With r²SCAN, we obtain for NiPtSi (P-62m) a magnetic moment of 0.00 μB per formula unit.

With r²SCAN, we obtain for Ti2WO6 (P-31m) a magnetic moment of 2.00 μB per formula unit.

Calculations on Mg2FeAl3O8 (Imm2) with r2SCAN+U yield a magnetic moment of 0.00 μB per formula unit.

Calculations on SrPd2H3 (Immm) with r²SCAN yield a magnetic moment of 0.00 μB per formula unit.

With PBEsol, we obtain for ScHfFe4 (F-43m) a magnetic moment of 5.67 μB per formula unit.

With PBE, we obtain for NdCoNi2B4 (Pm) (remark: another spin order may be lower) a magnetic moment of 3.31 μB per formula unit.

Calculations on BaBi2Se4 (Imma) with r²SCAN yield a magnetic moment of 0.00 μB per formula unit.

With r2SCAN+U, we obtain for CuCoO2 (P4_2/mmc) a magnetic moment of 0.00 μB per formula unit.

With r²SCAN, we obtain for SrNiMn2 (R3m) (remark: not the ground state) a magnetic moment of 8.67 μB per formula unit.

With N12, we obtain for Ta2Mn4FeIr (Pm) (remark: not the ground state) a magnetic moment of 4.70 μB per formula unit.

Calculations on SmNi3B2 (P6/mmm) with rMS-RPBEl (remark: another spin order may be lower) yield a magnetic moment of 6.03 μB per formula unit.

With PBE, we obtain for V3MnCP2 (P-62m) (remark: another spin order may be lower) a magnetic moment of 1.55 μB per formula unit.